According to PET-MAD-S 1.6 (machine-learned potential), Ta$_{2}$WNb$_{3}$ intermetallic (space group Amm2) has an E$_{f}$ of -0.01 eV per atom. According to r2SCAN+rVV10, TlCaBrCl2 (space group Cmcm) has an E above hull of 21 meV per atom, a cohesive energy per atom of 3.78 eV per atom, a density of 4.56 g/cm³ and a ΔH$_{f}$ (incl. SOC) of -2.008 eV per atom. According to r2SCAN, LaNb6Sn5 (space group R-3m) has an optical reflectivity R at 450 nm of 50 %, an optical reflectivity R at 550 nm of 48 %, an optical reflectivity R at 633 nm of 51 % and an optical reflectivity R at 650 nm of 51 %. At the r2SCAN level, Pd$_{3}$Ag$_{3}$Au$_{2}$ intermetallic (space group Pmmm) shows a ρ × λ (worst axis) of 13.0 ×10⁻¹⁶ Ω m². At the r2SCAN+D4 level, a (11-20) slab of SrLaZn$_{2}$Si$_{2}$ (strontium lanthanum zinc silicide) (space group P-3m1) (6.3 Å film) shows a work function φ of 3.62 eV. According to r2SCAN+rVV10, F-43m ZnSe(110) on C2/m As2Te3(201) has a separation work of 0.18 J/m^2, a shortest film–substrate distance of 2.86 angstrom and an interface dipole (ID) of 0.34 eV. According to PBEsol, In2GaAl2Sb5 (space group I-4m2) (remark: doubtful: the gap is so narrow that the bands may be inverted) has a CBM effective mass of 0.02 m_e. According to r2SCAN, Y$_{3}$GeO$_{7}$ (space group C222$_{1}$) has a principal EFG component V$_{zz}$ at the Ge site of 4.34 ×10²¹ V/m², an EFG asymmetry (Ge) of 0.84, an absolute value of the nuclear quadrupole coupling constant of germanium of 20.6 MHz and a position of the highest-frequency peak in the germanium NQR spectrum of 3.22 MHz. At the r2SCAN level, Ra$_{3}$SrCa$_{2}$W$_{2}$O$_{12}$ (space group R3) shows an E above hull of 18 meV per atom, a cohesive energy per atom of 6.03 eV per atom, a density of 7.76 g/cm³ and a ΔH$_{f}$ (incl. SOC) of -3.002 eV per atom. At the PBEsol level, the (150) surface of HfTi2Nb3 (space group Cmmm) shows a work function φ of 3.75 eV. At the r2SCAN level, Tb$_{2}$Ru$_{3}$Si$_{5}$ (terbium ruthenium silicide) (space group Ibam) shows an ε″ (interband, 0.5 eV) of 33, an ε″ (interband, 0.75 eV) of 33, an ε″ (interband, 1 eV) of 25, an ε″ (interband, 1.25 eV) of 19, an ε″ (interband, 1.5 eV) of 19 and an ε″ (interband, 2 eV) of 15. According to r2SCAN, La$_{4}$C$_{2}$N$_{5}$ (space group C2/m) has a principal EFG component V$_{zz}$ at the C site of -0.54 ×10²¹ V/m² and an EFG asymmetry (C) of 0.04.